First-principles data

With r²SCAN, we obtain for Lu₂ZrO₅ (space group Cmcm, orthorhombic) an electronic contribution to the dielectric constant of 3.71, a lattice contribution to the permittivity ε_latt of 8.06, an optical refractive index of 1.93, an optical birefringence of 0.059, a sub-gap reflectivity R of 0.100 and an electronic polarizability of 13.6 Å³ per formula unit. Calculations on Bi₄Ta₃O₁₄ (space group C2/c, monoclinic) with HSE yield a calculated band gap in one spin channel of 4.37 eV. With r²SCAN, we obtain for YPdAg₂ (space group I4/mmm, tetragonal) an elastic constant C11 of 131 GPa, an elastic constant C12 of 102 GPa, an elastic constant C13 of 76.6 GPa, an elastic constant C33 of 139 GPa, an elastic constant C44 of 47.2 GPa and an elastic constant C66 of 16.2 GPa. Calculations on Cu2CdSnSe3S (space group Cm) with r²SCAN yield a density of states at the Fermi energy including spin-orbit interaction of 0.011 per eV per atom. Calculations on SrBiO₂(NO₃) (space group Cm, monoclinic) with r²SCAN yield a RI for light linearly polarised in the direction θ = 2° (from z), φ = 180° (from x) of 1.789, a refractive index for light polarized along the b axis of 1.844 and a RI for light linearly polarised in the direction θ = 88° (from z), φ = 0° (from x) of 1.924. With HSE06, as a correction to r²SCAN+rVV10, we obtain for the (001) surface of LaCoN3 (space group C2/m) (remark: about 1.4 eV less on a face of like energy) a surface ionisation energy calculated with HSE06 of 4.91 eV and a surface electron affinity (EA) from the HSE06 hybrid functional of 3.57 eV. As measured, FeSO4 (Cmcm) has a formation enthalpy of -928.85 kJ/mol (298 K). Calculations on α-FeSO4 (space group Cmcm) with r²SCAN+U yield an E_f of -1.6 eV per atom. With GGA-PBEsol, we obtain for RuFeCo₄ (space group Pmmm, orthorhombic) a D_calc of 9.931 g/cc, an avg. NN distance r_NN of 2.458 angstrom, a lattice parameter along the a axis of 2.522 angstrom, a b-axis lattice constant of 3.481 angstrom, a lattice constant c of 7.477 angstrom and an average distance from the Co site to its 12 nearest neighbors of 2.491 angstrom. With a fit to the RPA's screening (on r²SCAN's bands), we obtain for ScIn3S6 (space group R3) a reciprocal screening length of 1.27 Å⁻¹. Calculations on NiZrSnS₃ (space group Cmcm, orthorhombic) with r²SCAN+rVV10 yield an elastic constant C44 of 11.8 GPa, an elastic constant C55 of 32.5 GPa and an elastic constant C66 of 25.9 GPa. With r²SCAN, we obtain for Y₁₂Co₆Sb (space group Im3̄, cubic) an ω_p of 1.13 eV, an rms Fermi velocity ⟨v_F²⟩^(1/2) of 1.57 ×10⁵ m/s, a ρλ of 68.1 ×10⁻¹⁶ Ω m² and a current spin polarization of 90 %. Calculations on MnTiSb₂O₈ (space group Cmmm, orthorhombic) with r²SCAN+U yield an elastic constant C11 of 489 GPa, an elastic constant C12 of 17.8 GPa, an elastic constant C13 of 144 GPa, an elastic constant C22 of 304 GPa, an elastic constant C23 of 124 GPa and an elastic constant C33 of 428 GPa. With r²SCAN, we obtain for Sc₂Pt₂GaAl₃ (space group Cm, monoclinic) a partial DOS of Sc 3d states at E_F per eV and Sc atom of 0.66, a partial DOS of Pt 5d states at E_F per eV and Pt atom of 0.14, a partial DOS of Ga 4s states at E_F per eV and Ga atom of 0.019, a partial DOS of Ga 4p states at E_F per eV and Ga atom of 0.24 and a partial DOS of Al 3p states at E_F per eV and Al atom of 0.24. With r²SCAN+rVV10, we obtain for C₆H₁₂MgO₁₄P₂ (space group P1̄, triclinic) an energy above the hull (EAH) of 132 meV atom⁻¹, a cohesive energy of 4.75 eV per atom and a D_calc of 2.08 g/cc. With GGA-PBEsol, we obtain for RuCuAl (space group F4̄3m, cubic) a Poisson's ratio from the Hill-averaged bulk and shear moduli of 0.454. With r²SCAN, we obtain for In₃Al₂PSb₄ (space group C2, monoclinic) an electron band mass of 0.06 m_0.